DFT results

| formula | symmetry | functional | remark | result |
|---|---|---|---|---|
| U$_{2}$PdGa$_{3}$ | P6$_{3}$/mmc, no. 194 | r²SCAN | the magnetic order is undecided | magnetic moment 0.00 μB per formula unit |
| TlCu$_{3}$Te$_{3}$ | Cmcm, no. 63 | r²SCAN | - | total spin moment 0.00 μB per formula unit |
| Cs$_{2}$PtH$_{6}$ | Fm$\bar{3}$m, no. 225 | r²SCAN+D3 | - | net magnetisation 0.00 μB per formula unit |
| Gd2CrN2H2 | I4/mmm | r²SCAN | - | magnetic moment 0.00 μB/formula unit |
| C24H24MnN6O8S2 | P-1 | r²SCAN+rVV10 | - | total magnetic moment per formula unit 5.00 μB |
| L21 Ru$_{2}$NbAl | - | r²SCAN+rVV10 | - | magnetic moment 0.00 μB/formula unit |
| Ba$_{3}$H$_{2}$S$_{2}$Br$_{4}$ | R3m, no. 160 | r²SCAN+rVV10 | - | total magnetic moment per formula unit 0.00 μB |
| Hg$_{2}$SnSiP$_{4}$ | I$\bar{4}$, no. 82 | HSE06 | - | net moment 0.00 μB/formula unit |
| Ba$_{8}$Sr$_{6}$Ni | R$\bar{3}$, no. 148 | r²SCAN | - | net magnetic moment 1.38 μB per formula unit |
| CaCu5-type LaNi$_{5}$ | - | PBE | - | total magnetization per formula unit 0.94 μB |
| LaCoGe$_{3}$ | I4mm, no. 107 | r²SCAN+rVV10 | - | magnetic moment per formula unit 0.00 μB |
| Li$_{2}$BiCu$_{4}$O$_{8}$ | P2/c, no. 13 | r²SCAN | - | magnetic moment 0.00 μB/formula unit |